Simulation summary

ZnBaBO3 (space group R-3m, rhombohedral) | the Bethe-Salpeter equation (on r2SCAN's bands) | BSE binding energy of the lowest singlet exciton: 0.844 eV | first bright exciton energy above S1: 0.000 meV | offset above S1 of the lowest singlet exciton that is not optically dark: 0.000 meV | total oscillator strength f_tot of the first bright exciton: 2.73 per nm³ | polarization-maximized oscillator strength of the lowest bright excitonic transition: 4.1 per nm³ | singlet–triplet energy gap ΔEST: 596.2 meV
BeH2B2O5 (space group P1, triclinic) | the Bethe-Salpeter equation (on r2SCAN's bands) | BSE binding energy of the lowest singlet exciton: 0.904 eV | first bright exciton energy above S1: 0.000 meV | offset above S1 of the lowest singlet exciton that is not optically dark: 0.000 meV | total oscillator strength f_tot of the first bright exciton: 2.16 per nm³ | polarization-maximized oscillator strength of the lowest bright excitonic transition: 6.5 per nm³ | singlet–triplet energy gap ΔEST: 138.2 meV
KIO3 (space group R-3, rhombohedral), gap: HSE06 | the Bethe-Salpeter equation (on r2SCAN's bands) | BSE binding energy of the lowest singlet exciton: 1.756 eV | first bright exciton energy above S1: 0.000 meV | offset above S1 of the lowest singlet exciton that is not optically dark: 0.000 meV | total oscillator strength f_tot of the first bright exciton: 1.33 per nm³ | polarization-maximized oscillator strength of the lowest bright excitonic transition: 2.0 per nm³ | singlet–triplet energy gap ΔEST: 834.9 meV
Zn2H2BF5 (space group Cm, monoclinic) | the Bethe-Salpeter equation (on r2SCAN's bands) | BSE binding energy of the lowest singlet exciton: 1.772 eV | first bright exciton energy above S1: 0.000 meV | offset above S1 of the lowest singlet exciton that is not optically dark: 0.000 meV | total oscillator strength f_tot of the first bright exciton: 5.96 per nm³ | polarization-maximized oscillator strength of the lowest bright excitonic transition: 17.9 per nm³ | singlet–triplet energy gap ΔEST: 415.0 meV